Q: What does HSE06+D3 give for BeS [P-3m1] ((0001) biaxial strain, ε_∥ = -3%, ε_⊥ = 0)?
A: The lowest ω_opt(Γ) (< 0 if imaginary) is 176.9 cm⁻¹.

Task: estimate the GGA-PBEsol result for CdPt2Si2 [C2/m] (lattice fixed to that of MgPt2Si2).
Answer: lowest ω_opt(Γ) (< 0 if imaginary) 68.76 cm⁻¹

Task: estimate the r²SCAN result for ZnCd2STe2 [C222].
Answer: lowest ω_opt(Γ) (< 0 if imaginary) 28.50 cm⁻¹

Task: estimate the r²SCAN result for CdZn6S7 [R3m].
Answer: lowest ω_opt(Γ) (< 0 if imaginary) 31.74 cm⁻¹

Task: estimate the rVV10 result for Li2HfI6 [P-31m].
Answer: lowest ω_opt(Γ) (< 0 if imaginary) 46.94 cm⁻¹

Q: What does r2SCAN+D3(BJ) give for MgTe [R-3m] (+2% strain along the [11-20] axis, no transverse cell relaxation)?
A: The lowest ω_opt(Γ) (< 0 if imaginary) is 62.29 cm⁻¹.

Q: What does HSE give for CaZn2GaSi [I4mm]?
A: The lowest ω_opt(Γ) (< 0 if imaginary) is 90.71 cm⁻¹.

Q: What does HSE06+D3(BJ) give for 1T-TiS2 (+1% uniaxial deformation along [11-20])?
A: The lowest ω_opt(Γ) (< 0 if imaginary) is 149.2 cm⁻¹.